DFT results

r2SCAN run on HfFe5 [F-43m] finished: log moment slope with log volume = 0.72, hydrostatic bulk modulus = 168 GPa
r2SCAN run on monoclinic Ag3 F7 Pt1 [Cm] finished: mean on site force constant (Ag) = 67 N/m, mean on site force constant (Pt) = 822 N/m, mean on site force constant (F) = 129 N/m
r²SCAN+rVV10 run on tetragonal Bi4 La5 Sb1 [I4/m] finished: permittivity at 633 nm (ε1) = 9.9, permittivity at 633 nm (ε2) = 9.5
r²SCAN with spin–orbit coupling run on monoclinic C2 F6 Na2 O4 Sb2 [C2/c], p-type transport finished: Seebeck coefficient at 600 K (doping 1e+18 per cm³) = 743 μV/K, Seebeck coefficient at 600 K (doping 1e+19 per cm³) = 545 μV/K, Seebeck coefficient at 600 K (doping 1e+20 per cm³) = 348 μV/K, Seebeck coefficient at 600 K (doping 1e+21 per cm³) = 161 μV/K
r²SCAN with spin–orbit coupling run on monoclinic As4 Pd4 Ti1 Zr2 [Pm], p-type transport (remark: The undoped crystal's own electrons and holes change the coefficient by 10 μV/K or more up to 10²⁰ per cm³ at 300 K, up to 10²¹ at 600 K and up to 10²¹ at 900 K, and the second set's often at heavier doping and lower temperature too. Those values, of which some even have their sign reversed, hang on the overlap, and on giving electrons and holes the same relaxation time. r2SCAN can close a real gap. HSE06 gives these bands no gap) finished: highest power factor over relaxation time (300 K) = 1.7 ×10¹⁰ W/(m K² s), highest power factor over relaxation time (600 K) = 2.8 ×10¹⁰ W/(m K² s), highest power factor over relaxation time (900 K) = 3.0 ×10¹⁰ W/(m K² s)
r²SCAN+rVV10 run on P-1 HfZrO4(001) [baddeleyite (001)] on P-43m Cu3NbS4(110) finished: shortest distance across = 1.89 Å
r2SCAN run on orthorhombic Ag1 Ca2 Pd2 [Immm] finished: nearest neighbours (Pd–Pd) = 2.68 Å, nearest neighbours (Pd–Ag) = 2.73 Å, nearest neighbours (Ca–Pd) = 2.95 Å
r²SCAN+U run on monoclinic Nb1 O4 V1 [C2] finished: effective density of valence states at 300 K = 2.3e+19 per cm³, distance to the next valence band of its spin = 0.56 eV, distance to the valence top of the other spin = 2.46 eV
r²SCAN+rVV10 run on Ra2PI [R-3m] finished: electron density of states mass = 1.1 m_e, effective density of conduction states at 300 K = 3e+19 per cm³, distance to the next conduction band = 1.74 eV, hole mass = 6.3 m_e, hole density of states mass = 12 m_e, effective density of valence states at 300 K = 1.1e+21 per cm³
MGGAC run on monoclinic Hf2 O8 Pb2 Zr1 [C2/m], under 20 GPa pressure (remark: doubtful) finished: hole mass (harmonic mean over directions) = 0.751 m_e
r²SCAN+rVV10 run on MnV2Te6 [C2/m] finished: energy of formation = -0.45 eV/atom
HSE06 with spin–orbit coupling run on interface of AlGaN (Al content 25%) with InGaN (In content 12.5%) on a (0001) GaN substrate finished: electron barrier from the first layer into the second = -0.620 eV, calculated first layer's gap = 3.68 eV, calculated second layer's gap = 2.75 eV